formula, symmetry, method, cell volume per atom [Å³/atom]
HfZr2Fe2Pd2As4, "Pm, No. 6", DFT-r2SCAN, 18